DFT results

Formula  Symmetry  Case  Method  Remark  top zone-centre optical mode [cm-1]
Be₂Zn₃S₄Se  I-4m2, tetragonal  under +1.2% shear between [100] and [001]  r²SCAN  without LO-TO splitting  594